ZrNiP (#187)
functional: DFT (r2SCAN)
Zr-4d N(EF) per eV per Zr atom: 1.09
Ni-3d N(EF) per eV per Ni atom: 0.47
P-3p N(EF) per eV per P atom: 0.083

amorphous O0.6Zn0.2Sn0.2, chlorine at an interstitial site, site-averaged
functional: hybrid DFT (HSE06)
remark: this method missed its lab check; a learned potential made the glass; often inside a band
vertical charge transition level above the VBM, charge 0 to -1: 3.09 eV
0 → -1 charge transition level below the conduction band bottom, atoms fixed in the relaxed structure of charge state 0: -0.57 eV

Ca3NbAs3O (#62)
functional: r2SCAN shifted to the HSE06 gap
n(0): 2.89
ion-clamped dielectric constant: 8.33
refractive index at a wavelength of 589 nm: 3.93
long-wavelength birefringence: 0.498
birefringence Δn at 589 nm: 1.370
direct absorption edge (α = 1 μm⁻¹): 1.87 eV

Cs2RbK2ReO6 (#12)
functional: DFT (r2SCAN)
bandgap (r2SCAN, SOC not included): 2.64 eV